PW91 gives perovskite KZnF3 [Pm-3m] (at 12 GPa) a calculated band gap of 4.1 eV.
GW (G₀W₀@PBE) gives magnesium cadmium sulfide (MgCdS2) [No. 115] (+1% (001) biaxial strain) a calculated band gap of 3.3 eV.